Simulation summary

Calculations on VNiSi (110) in F-43m (9.6 Å thin film) with PBEsol yield a highest spin moment of any atom of 0.000 Bohr magnetons.